| compound | symmetry | method | remark | result |
|---|---|---|---|---|
| Bi2U2Ta2O13 | P1 | DFT-r2SCAN | - | cell volume V (19 atoms) 237.3 Å³; volume per atom 12.49 Å³ |
| Si2CGe | Fmm2 | DFT-PBEsol | - | unit-cell volume (16 atoms) 260.3 Å³ |
| LiHSbNbO6 | R3 | DFT-r2SCAN | - | cell volume V (hexagonal axes) 286.8 Å³; number of atoms in the cell 30 |
| SnAs2S | P2_1/m | r2SCAN+rVV10 | - | cell volume V 384.0 Å³; number of atoms in the cell 16 |
| CaCo2Si2O8 | P1 | PBE+U | - | conventional cell volume 186.7 Å³; number of formula units Z 1 |
| LiBr | Pm-3m | DFT-r2SCAN | - | unit cell volume (Z = 1) 43.65 Å³ |
| LiGaBr3 | P2_1/m | r2SCAN+rVV10 | - | unit cell volume 529.2 Å³; number of atoms in the cell 20; volume per atom 26.46 Å³ |
| SrSnTi2O6 | P4/mmm | PBE+U | - | unit cell volume (Z = 1) 124.6 Å³ |
| VTe2 | P-3m1 | BEEF-vdW | doubtful: it relaxed to a cell whose proportions differ from the given one's by over 8% | volume of the unit cell (3 atoms) 82.10 Å³ |
| SrPdSi2Ge | C2 | DFT-r2SCAN | - | unit cell volume 192.5 Å³; number of atoms in the cell 10 |
| Cu2HgO3 | R-3m | DFT (LDA) | - | volume of the unit cell (hexagonal axes) 199.9 Å³; number of formula units Z 3 |
| γ-Si3N4 | - | DFT (LDA) | - | volume of the unit cell (56 atoms) 457.1 Å³; volume per atom 8.163 Å³ |
| V3NbAl2N2 | P3m1 | DFT-r2SCAN | - | unit cell volume 97.18 Å³; number of atoms in the cell 8; volume per atom 12.15 Å³ |
| defect chalcopyrite ZnGa2Te4 | - | DFT-PBEsol | - | volume of the conventional unit cell 414.2 Å³; number of atoms in the cell 14 |
| SrPb4Se2S3 | Immm | DFT-r2SCAN | - | volume of the unit cell 561.3 Å³; number of atoms in the cell 20 |
| MgBeHg2S4 | I-42m | DFT-PBEsol | - | unit cell volume 340.3 Å³; number of atoms in the cell 16 |
| CaSiO3 | P2_1/m | DFT-r2SCAN | - | volume of the unit cell 124.4 Å³; number of atoms in the cell 10 |
| β-tridymite SiO2 | P63/mmc | non-SCC DFTB (tight binding) | - | unit cell volume (Z = 4) 194.6 Å³; volume per atom 16.22 Å³ |
| SrZrO3 | P21/m | r2SCAN+D3(BJ)-ATM | - | unit cell volume 184.9 Å³; number of atoms in the cell 10; volume per atom 18.49 Å³ |
| W2CrMoO12 | Cm | rVV10 | - | volume of the conventional unit cell (Z = 2) 404.8 Å³ |
| SrMgNiPdSi2 | P2_1/m | DFT-r2SCAN | - | unit cell volume (Z = 2) 221.3 Å³ |
| LaIr3Ge2 | P6/mmm | AM05 | - | cell volume 104.4 Å³; number of formula units Z 1 |
| Pd6Ag2P | Fm-3m | DFT-r2SCAN | - | volume of the unit cell 574.6 Å³; number of atoms in the cell 36; volume per atom 15.96 Å³ |
| FePtPd6 | Cmcm | DFT-PBEsol | - | unit cell volume 458.6 Å³; number of formula units Z 4 |